{"compound": "Cs2MnTe3", "space_group": "Cmcm", "method": "r²SCAN+rVV10", "net magnetic moment μ [Bohr magnetons per atom]": 0.00}
{"compound": "Ti5Te4", "space_group": "I4/m", "method": "r²SCAN", "net magnetic moment μ [Bohr magnetons per atom]": 0.00}
{"compound": "Ba3SrIn", "space_group": "C2/m", "method": "r²SCAN", "net magnetic moment μ [Bohr magnetons per atom]": 0.00}
{"compound": "W3Al", "space_group": "Fm-3m", "method": "r²SCAN", "net magnetic moment μ [Bohr magnetons per atom]": 0.00}
{"compound": "SrFeTeO6", "space_group": "C2", "method": "r²SCAN+U", "net magnetic moment μ [Bohr magnetons per atom]": 0.44}
{"compound": "Li6MnFe(CO3)2(PO4)2", "space_group": "Pm", "method": "r²SCAN+U", "net magnetic moment μ [Bohr magnetons per atom]": 0.00}
{"compound": "LuFeC2", "space_group": "Amm2", "method": "r²SCAN", "net magnetic moment μ [Bohr magnetons per atom]": 0.42}
{"compound": "Ta2IrB2", "space_group": "P4/mbm", "method": "r²SCAN", "net magnetic moment μ [Bohr magnetons per atom]": 0.00}
{"compound": "NaPVO4", "space_group": "I-4", "system": "on the lattice of NaBVO4", "method": "LDA", "net magnetic moment μ [Bohr magnetons per atom]": 0.43}
{"compound": "LiAcPuO5", "space_group": "C2/c", "method": "r²SCAN+U", "net magnetic moment μ [Bohr magnetons per atom]": 0.00}
{"compound": "Y3CTe", "space_group": "Cmcm", "method": "r²SCAN", "remark": "the magnetic order is undecided", "net magnetic moment μ [Bohr magnetons per atom]": 0.11}
{"compound": "Sr2GeAs2TeO12", "space_group": "C2/m", "method": "HSE", "net magnetic moment μ [Bohr magnetons per atom]": 0.00}